We ran r²SCAN+U on the (10-12) face of trigonal CoAs2O6 (P-31m) (O-terminated, with As beneath, from the bulk band edges) and found that its surface electron affinity χ is 4.87 eV.

We ran DFT-r2SCAN on CaMgAu (P4/nmm) and found that its bare intraband plasma frequency ħω_p is 5.42 eV, its unscreened plasma energy (minimum over polarisation directions) is 4.10 eV, its position of the lowest plasmon resonance is 4.18 eV, its width of the transparent region above the plasmon frequency is 0.00 eV, its −ε′/ε″ (633 nm) is 0.81 and its solar absorptance at zero transmittance is 28 %.

When BaSrCaAg (P4mm) is calculated with DFT-r2SCAN, the V/N is 41.3 A^3/atom.

When rhombohedral TlLi2SbCl6 (R-3) is calculated with r²SCAN+rVV10, the hole eff. mass (ab plane) is 1.0 m₀ and the hole effective mass along [001] is 0.62 m₀.